Compound  Theory  Depth of the (+/−) charge transition level [eV]  U_eff [eV]  Optical ionisation energy (E$_{opt}$) [eV]
Sn center in Al$_{28}$Ga$_{20}$N$_{48}$  HSE (32% exact exchange) with Kumagai-Oba charge correction  0.387  -0.223  1.99